DFT results

Within r2SCAN (on a learned potential's structures, which DFT didn't relax again where its forces were small, with any size correction from that potential's own relaxations), TbB3O6 (space group No. 15) (remark: here with no correction for the supercell's size) is found to have a 3D migration barrier of interstitial H of 1.24 eV.